With MACE-MPA-0 (machine-learned potential), we obtain for MoCo4Al5 [P4/mmm] a C44 of 123.0 GPa, a ν_VRH of 0.282, a polycrystalline longitudinal elastic wave velocity vl of 6.785 km s⁻¹, a S-wave velocity of the polycrystalline material of 3.740 km s⁻¹ and an elastic-constant Debye temperature TD of 538.1 K.

With PET-MAD-S 1.6 (machine-learned potential), we obtain for Cs2PtF5 [P4/mmm] a C44 of 10.77 GPa, a ν_VRH of 0.274, a polycrystalline longitudinal elastic wave velocity vl of 2.758 km s⁻¹, a S-wave velocity of the polycrystalline material of 1.538 km s⁻¹ and an elastic-constant Debye temperature TD of 181.4 K.

Calculations on V2ZrCo3 [P4/mmm] with r²SCAN (remark: doubtful) yield a C44 of 81.47 GPa, an orbital magnetic moment μL of the most magnetic species of 0.035 Bohr magnetons and a ν_VRH of 0.309.

With PET-OMAD-S (machine-learned potential), we obtain for CaSr3S4 [P4/mmm] a C44 of 25.57 GPa, a ν_VRH of 0.238, a polycrystalline longitudinal elastic wave velocity vl of 5.303 km s⁻¹, a S-wave velocity of the polycrystalline material of 3.108 km s⁻¹ and an elastic-constant Debye temperature TD of 348.1 K.

Calculations on La4Zn2Ga [R-3m] with PET-MAD-S 1.6 (machine-learned potential) yield a C44 of 8.12 GPa, a ν_VRH of 0.389, a polycrystalline longitudinal elastic wave velocity vl of 2.669 km s⁻¹, a S-wave velocity of the polycrystalline material of 1.138 km s⁻¹ and an elastic-constant Debye temperature TD of 124.3 K.

With GGA-PBEsol, we obtain for CuAl2BiSe2 [I-4m2] a C44 of 32.20 GPa, a ν_VRH of 0.317, a polycrystalline longitudinal elastic wave velocity vl of 4.124 km s⁻¹, a S-wave velocity of the polycrystalline material of 2.135 km s⁻¹ and an elastic-constant Debye temperature TD of 244.8 K.

Calculations on ScCu2Ga3 [P6/mmm] with PET-OMat-S (machine-learned potential) yield a C44 of 49.22 GPa, a ν_VRH of 0.270, a polycrystalline longitudinal elastic wave velocity vl of 4.901 km s⁻¹, a S-wave velocity of the polycrystalline material of 2.751 km s⁻¹ and an elastic-constant Debye temperature TD of 362.6 K.

With PET-OMat-S (machine-learned potential), we obtain for NbV5Sn2 [P-4m2] a C44 of 24.38 GPa, a ν_VRH of 0.374, a polycrystalline longitudinal elastic wave velocity vl of 5.057 km s⁻¹, a S-wave velocity of the polycrystalline material of 2.268 km s⁻¹ and an elastic-constant Debye temperature TD of 302.4 K.